Calculated properties

Q: What does MACE-MPA-0 (machine-learned potential) give for SiO<sub>2</sub> (I4<sub>1</sub>/amd)?
A: The volume of the conventional unit cell is 107.2 Å³ and the number of atoms in the cell is 12.

Q: What does DFT-HSE06 give for Al<sub>7</sub>PSb<sub>6</sub> (I-4m2)?
A: The volume of the conventional unit cell (28 atoms) is 781.8 Å³.

Q: What does r2SCAN+rVV10 give for Sr<sub>2</sub>PCl (R-3m)?
A: The volume of the conventional unit cell (hexagonal axes) is 354.0 Å³, the number of atoms in the cell is 12 and the volume per atom is 29.50 Å³.

Q: What does DFT-HSE06 give for Mg<sub>2</sub>NiN<sub>2</sub> (C2/m)?
A: The volume of the conventional unit cell is 243.7 Å³ and the number of formula units Z is 4.

Task: estimate the DFT-r2SCAN result for Cs<sub>2</sub>Fe<sub>2</sub>O<sub>3</sub>Se (R-3c).
Answer: volume of the conventional unit cell (hexagonal axes) 1095 Å³ and number of atoms in the cell 48

Task: estimate the DFT-r2SCAN result for Ca2PbSiN4 (I-42m).
Answer: volume of the conventional unit cell (16 atoms) 241.1 Å³

Q: What does DFT-PBEsol give for SrYMg<sub>4</sub>Co<sub>2</sub> (Amm2)?
A: The volume of the conventional unit cell is 338.5 Å³ and the number of formula units Z is 2.

Task: estimate the DFT-PBE result for InAlO3 (R32).
Answer: volume of the conventional unit cell (hexagonal axes, 30 atoms) 327.0 Å³ and volume per atom 10.90 Å³

Q: What does DFT-PBEsol give for orthorhombic FeS<sub>2</sub>?
A: The volume of the conventional unit cell is 78.65 Å³ and the number of formula units Z is 2.

Task: estimate the DFT (LDA) result for SnGe<sub>2</sub>C<sub>3</sub> (P3m1).
Answer: volume of the conventional unit cell 76.18 Å³ and number of atoms in the cell 6

Q: What does r2SCAN+D4 give for AlBr (Cmcm)?
A: The volume of the conventional unit cell (Z = 4) is 245.0 Å³.

Task: estimate the DFT-r2SCAN result for Ba<sub>2</sub>SrMgO (P4/mmm).
Answer: volume of the conventional unit cell 167.1 Å³ and number of atoms in the cell 5

Task: estimate the DFT-PBEsol result for RhGa<sub>3</sub> (Pm-3m).
Answer: volume of the conventional unit cell (4 atoms) 58.54 Å³ and volume per atom 14.63 Å³

Q: What does DFT-r2SCAN give for CeIr<sub>2</sub>Sn<sub>2</sub> (P4/nmm)?
A: The volume of the conventional unit cell (10 atoms) is 216.0 Å³ and the volume per atom is 21.60 Å³.

Q: What does DFT-PBEsol give for NbV2SnO8 (Immm)?
A: The volume of the conventional unit cell is 262.0 Å³ and the number of atoms in the cell is 24.

Task: estimate the DFT-PBEsol result for Si2GeC (P-4m2).
Answer: volume of the conventional unit cell 59.64 Å³ and number of formula units Z 1

Task: estimate the r2SCAN+D3(BJ) result for InSnSe (R-3m).
Answer: volume of the conventional unit cell (hexagonal axes) 570.3 Å³ and number of atoms in the cell 18

Q: What does DFT-PBEsol give for MoB (Pnma)?
A: The volume of the conventional unit cell is 81.61 Å³, the number of formula units Z is 4 and the volume per atom is 10.20 Å³.

Task: estimate the DFT-PBE result for LiBiO<sub>2</sub> (Ibam).
Answer: volume of the conventional unit cell 478.1 Å³ and number of atoms in the cell 32

Q: What does PET-MAD-S 1.6+D3(BJ) (machine-learned potential) give for hexagonal close-packed Ar?
A: The volume of the conventional unit cell (2 atoms) is 74.04 Å³.

Q: What does DFT-PBEsol give for Mg<sub>2</sub>Cd<sub>3</sub>Se<sub>5</sub> (R-3m)?
A: The volume of the conventional unit cell (hexagonal axes) is 646.0 Å³, the number of formula units Z is 3 and the volume per atom is 21.53 Å³.

Task: estimate the DFT-r2SCAN result for CaAuGe (Pnma).
Answer: volume of the conventional unit cell 756.4 Å³ and number of atoms in the cell 36

Task: estimate the DFT (LDA) result for cubic BaSnO<sub>3</sub>.
Answer: volume of the conventional unit cell (5 atoms) 68.39 Å³

Task: estimate the DFT-HSE06 result for Ag<sub>2</sub>HgSe<sub>4</sub> (I4<sub>1</sub>/a).
Answer: volume of the conventional unit cell 688.6 Å³ and number of atoms in the cell 28